rocksalt calcium telluride in Fm-3m / r²SCAN + SOC / n_i at 900 K 2.8e+15 per cm³
Na2ZnSi2O6 in Fdd2, at 600 K / DFT (r2SCAN) / κ_lat (a axis) 1.8 W/(m K) / lattice thermal conductivity along the b axis 1.5 W/(m K) / lattice part of the thermal conductivity along c 1.7 W/(m K)
Y3InS6 in R3 / r²SCAN's bands fitted to HSE06's (with spin-orbit coupling) / E_g of the adopted band structure in HSE06 with spin-orbit interaction 2.83 eV
Mo6RuAl in Pm-3 / PET-MAD-S 1.6 (machine-learned potential) / wavenumber of the lowest-lying optical phonon at the Brillouin zone centre (negative if imaginary) 121.6 cm-1